DFT results

rVV10 gives HPbSeCl (No. 12) a calculated band gap of 1.60 eV.

HSE06 hybrid DFT predicts that KAs (P212121) has a calculated band gap of 1.37 eV.